DFT results

r2SCAN+rVV10 predicts that Ag1 Ga1 Sn1 Te4 (No. 82) has a calculated minimum direct band gap with spin-orbit coupling of 0.81 eV.
r2SCAN gives Ir2 Pd1 S4 (No. 62) a calculated minimum direct band gap with spin-orbit coupling of 0.74 eV.